DFT results

| crystal | space group | system | theory | remark | ΔE_f [eV] |
|---|---|---|---|---|---|
| LaZnHfAs3 | P2_1/m, #11 | neutral As-site vacancy (V(As)) (next to 2 Hf, 3 La and 1 Zn), 24-atom cell, from the pure elements | r²SCAN+rVV10 | - | 2.67 |
| Sc4GeN3 | P6_3/mmc, #194 | neutral N-site vacancy (V(N)), N-rich | r2SCAN | - | 4.77 |
| V5Pd7 | C2/m, #12 | neutral Pd-on-vanadium antisite defect (Pd(V)) (next to 8 Pd and 4 V), 36-atom cell, V-rich | PET-OMat-S (machine-learned potential) | - | 0.23 |
| LaV3O9 | P2_1/m, #11 | neutral vanadium-site vacancy (v(V)), site 4f at 0.44 0.57 0.3, V-rich | r2SCAN | - | 10.91 |
| Mg2Zn4S5Te | P3 | neutral Zn vacancy (next to 3 S and 1 Te), 36-atom cell, from the pure elements | N12 | doubtful: it includes the strain energy of another functional's geometry | 3.67 |
| barium aluminum niobate | Fm-3m, #225 | neutral Ba-site vacancy (V(Ba)), Ba-rich | r2SCAN | - | 9.54 |
| Cd3Zn3S4Te2 | P3m1 | neutral S vacancy (site 2 of 4), 36-atom cell, from the pure elements | PBEsol | - | 3.02 |
| LaPrMgPb | F-43m, #216 | neutral Mg-site vacancy (V(Mg)), Mg-rich | r2SCAN | - | 0.27 |
| Zr8Ga4CN3 | P-3m1 | neutral N vacancy (site 2 of 2), 48-atom cell, from the pure elements | PET-OMAD-S (machine-learned potential) | - | 4.60 |
| MgCd3SeTe3 | Pmm2, #25 | neutral Cd-site vacancy (V(Cd)) (site 2 of 3), 32-atom cell, from the pure elements | MS1 | doubtful: it includes the strain energy of another functional's geometry | 3.04 |
| AgCu2Al | P4mm, #99 | neutral Ag-on-Cu antisite defect (Ag(Cu)) (8-fold site), 32-atom cell, from the pure elements | LDA | doubtful: it includes the strain energy of another functional's geometry | 0.19 |
| Co5Si3 | P6_3/mcm, #193 | neutral Co-site vacancy (V(Co)) (15-fold site), 32-atom cell, Co-rich | LDA | doubtful: it includes the strain energy of another functional's geometry | 0.78 |
| K4NdDy3Te8 | R-3m, #166 | neutral Nd-site vacancy (V(Nd)), Nd-rich | r²SCAN+rVV10 | - | 7.47 |
| Cd2Hg2SSe3 | Pm | neutral Hg vacancy (next to 4 Se), 32-atom cell, from the pure elements | r2SCAN | - | 2.43 |
| MgHg3S4 | P-43m | neutral S vacancy, S-rich | r²SCAN+rVV10 | - | 1.83 |
| In3Al2P4Sb | Cm, #8 | neutral In-on-Al antisite defect (In(Al)) (next to 3 P and 1 Sb), 30-atom cell, from the pure elements | HSE06 | doubtful: it includes the strain energy of another functional's geometry | 0.24 |